Simulation summary

r²SCAN+D3(BJ) run on trigonal zinc telluride (P3̄m1) finished: conventional cell volume (4 atoms) = 112.5 Å³